First-principles data

simmonsite (Na₂LiAlF₆)
functional: DFT (PBE)
net moment: 0.00 μB/formula unit

Li₃MgBeAl₇Sb₄Te₈ (#1)
functional: r2SCAN+rVV10
magnetic moment: 0.00 μB/formula unit

BaPrFe₂O₆ (#139)
functional: r2SCAN meta-GGA
remark: 4f moments left out
net magnetic moment: 3.92 μB/formula unit

PtGaAlO₅ (#186)
functional: r2SCAN meta-GGA
magnetic moment: 0.00 μB per formula unit

Co₂FeTl (#225)
functional: DFT (PBE)
remark: another spin order may be lower
total spin moment: 5.23 μB/formula unit

FeCoNi (P4/mmm)
functional: DFT (PBEsol)
remark: another spin order may be lower
net moment per formula unit: 4.65 μB

In2TeSe5 (P3m1)
functional: r2SCAN+rVV10
total spin moment: 0.00 μB per formula unit

RbKNaAs (F-43m)
functional: r2SCAN meta-GGA
magnetic moment: 0.00 μB/formula unit